First-principles data

formula & space group & theory & electron band mass [m₀] \\
\hline
Ag2NiInF7 weberite & - & r2SCAN+U & 0.51 \\
LiAcO2 & Cmcm & DFT (r2SCAN) & 0.57 \\